DFT results

When tetragonal Hg₂SeS in P4̄m2, #115 is calculated with r2SCAN+rVV10, the net magnetic moment is 0.00 μB/formula unit.